Simulation summary

C₈H₁₂FeKN₈ [C2/c] | r²SCAN+rVV10 | saturation magnetisation μ_0M_s 0.035 T
TiMnAu₄ [P4/mmm] | r2SCAN meta-GGA | saturation magnetisation μ_0M_s 0.38 T | spin polarization at the Fermi level -2 %
Co4PdPt5 [P4/mmm] | r2SCAN meta-GGA | saturation magnetisation μ_0M_s 0.89 T | spin polarization at the Fermi level -55 %
Fe7(HPO4)4(PO4)2 [P-1] | r²SCAN+U | saturation magnetisation μ_0M_s 0.11 T
MnCo₄Ni₈ [C2/m] | r2SCAN meta-GGA | saturation magnetisation μ_0M_s 1.37 T | spin polarization at the Fermi level -70 %
Fe3NiPt2 [C2/m] | r2SCAN meta-GGA | saturation magnetisation μ_0M_s 1.55 T | spin polarization at the Fermi level -48 %
Ti₂MnFeIr₂Ga₂ [P-4m2] | r2SCAN meta-GGA | saturation magnetisation μ_0M_s 0.33 T | spin polarization at the Fermi level 4 %
Ta5Mn6Al [Immm] | r2SCAN meta-GGA | saturation magnetisation μ_0M_s 0.12 T | spin polarization at the Fermi level -79 %
NpPu₂F₈ [C2/m] | r²SCAN+U | saturation magnetisation μ_0M_s 1.14 T | spin polarization at the Fermi level 100 %
La₂Co₄InGe₃ [P-4m2] | r2SCAN meta-GGA | saturation magnetisation μ_0M_s 0.001 T | spin polarization at the Fermi level -5 %
HfCoRhSn [F-43m] | r2SCAN meta-GGA | saturation magnetisation μ_0M_s 0.36 T | spin polarization at the Fermi level 100 %
VO₂ [P1] | r²SCAN+U | saturation magnetisation μ_0M_s 0.38 T
Mo₂Fe₃Co [P6₃/mmc] | r2SCAN meta-GGA | saturation magnetisation μ_0M_s 1.48 T | spin polarization at the Fermi level -24 %
Sc2MgCrC [P4/mmm] | r2SCAN meta-GGA | saturation magnetisation μ_0M_s 0.29 T | spin polarization at the Fermi level -36 %
Li₄SrCu₃F₁₂ [Im-3] | r2SCAN meta-GGA | saturation magnetisation μ_0M_s 0.17 T
Fe₆CoGe [P4/mmm] | r2SCAN meta-GGA | saturation magnetisation μ_0M_s 2.18 T | spin polarization at the Fermi level -43 %
Ca₃InO [Pm-3m] | r2SCAN meta-GGA | saturation magnetisation μ_0M_s 0.031 T | spin polarization at the Fermi level 9 %